r²SCAN predicts that Mg6PtAu5 (space group Immm) has an energy above the convex hull of 7 meV atom⁻¹, an atomization energy per atom of 3.41 eV atom⁻¹, a DOS at the Fermi level of 0.28 per eV per atom, a bare electronic specific heat coefficient γ of 8.0 mJ/(mol K²), a mass density of 10.7 g/cm3 and a formation energy with SOC of -0.650 eV atom⁻¹.
r²SCAN predicts that monoclinic Sr3Au3Ga (space group #12) has an energy above the convex hull of 33 meV atom⁻¹, an atomization energy per atom of 3.39 eV atom⁻¹, a DOS at the Fermi level of 0.60 per eV per atom, a bare electronic specific heat coefficient γ of 9.94 mJ/(mol K²), a mass density of 8.02 g/cm3 and a formation energy with SOC of -0.755 eV atom⁻¹.
r²SCAN gives orthorhombic Y2FeSi2 (space group #71) an energy above the convex hull of 65 meV atom⁻¹, an atomization energy per atom of 5.10 eV atom⁻¹, a DOS at the Fermi level of 0.46 per eV per atom, a bare electronic specific heat coefficient γ of 5.40 mJ/(mol K²) and a mass density of 4.90 g/cm3.
r²SCAN gives orthorhombic ScCoSi2 (space group #71) an energy above the convex hull of 49 meV atom⁻¹, an atomization energy per atom of 5.20 eV atom⁻¹, a DOS at the Fermi level of 0.36 per eV per atom, a bare electronic specific heat coefficient γ of 3.44 mJ/(mol K²) and a mass density of 4.57 g/cm3.